Q: What does r2SCAN+U+rVV10 give for NaCaMnBr6 (P312)?
A: The shortest Mn–Br bond length is 2.60 Å, the shortest Ca–Br bond length is 2.85 Å and the shortest Na–Br bond length is 2.96 Å.